First-principles data

compound, space group, method, result
NbMoCo2Si2, Pmn21, MACE-MPA-0 (machine-learned potential), volume of the unit cell (12 atoms) 155.0 Å³
YNbNi2Sn2, "R3m, No. 160", DFT-PBEsol, "cell volume (hexagonal axes, 18 atoms) 341.8 Å³"
SrHgBi, "P6_3/mmc, No. 194", PET-OMAD-S (machine-learned potential), unit-cell volume (Z = 2) 187.8 Å³
KHf4S8, R-3m, DFT-r2SCAN, "cell volume (hexagonal axes, 39 atoms) 1076 Å³"
Zr3MoTi4Si8, "Pmm2, No. 25", DFT-PBE, volume of the conventional unit cell 258.6 Å³; number of formula units Z 1; volume per atom 16.17 Å³
Ca2Ni3, "P-3m1, No. 164", DFT-PBEsol, unit-cell volume (Z = 1) 108.5 Å³
Ca23PbW7PoO48, "P-1, No. 2", r2SCANh, unit-cell volume (80 atoms) 1038 Å³
In3AlP3As, "Cm, No. 8", DFT-r2SCAN, cell volume 399.0 Å³; number of formula units Z 2
ZrPdIn, "P6_3/mmc, No. 194", HSE12s, volume of the conventional unit cell 113.4 Å³; number of atoms in the cell 6; volume per atom 18.90 Å³
Mg3HgSSe3, "Pm, No. 6", DFT-HSE06, volume of the unit cell (8 atoms) 208.8 Å³
C6H16B2Cl4N2, P-1, HSE06+D3, volume of the unit cell (30 atoms) 299.2 Å³
MgNiAl5, "P4/mmm, No. 123", DFT-r2SCAN, volume of the conventional unit cell 112.7 Å³; number of formula units Z 1
RbKNaAs, P63mc, rSCAN, volume of the unit cell (8 atoms) 274.6 Å³; volume per atom 34.33 Å³
Ni2Ta9Se6, "P-62m, No. 189", DFT-r2SCAN, cell volume 322.3 Å³; number of formula units Z 1
Fe2HfIn, "Pmma, No. 51", DFT-r2SCAN, cell volume V 133.8 Å³; number of formula units Z 2
SnGe7Si4, Cm, GFN1-xTB (tight binding), cell volume (Z = 2) 578.3 Å³
TaWRu4Rh2, "C2/m, No. 12", DFT-HSE06, unit cell volume (Z = 2) 224.8 Å³
InGaP2, R-3m, DFT-r2SCAN, "volume of the conventional unit cell (hexagonal axes, 24 atoms) 554.9 Å³"
Sc3Ni6Bi2Sb3, "Pmmn, No. 59", DFT-PBE, unit-cell volume 508.5 Å³; number of atoms in the cell 28
hcp Zr, -, DFT-PBEsol, unit cell volume (2 atoms) 44.92 Å³; volume per atom 22.46 Å³
CaGaAlS4, "Cmcm, No. 63", PET-OMat-S (machine-learned potential), conventional cell volume 652.1 Å³; number of formula units Z 4
CaSnS2, "P4/mmm, No. 123", WC, volume of the conventional unit cell (4 atoms) 92.56 Å³; volume per atom 23.14 Å³
Ba2Mo3O8, "C2/m, No. 12", DFT-r2SCAN, conventional cell volume 407.2 Å³; number of formula units Z 2
KRbMgZn2Se4, "Cm, No. 8", r2SCAN-L, unit cell volume 463.3 Å³; number of atoms in the cell 18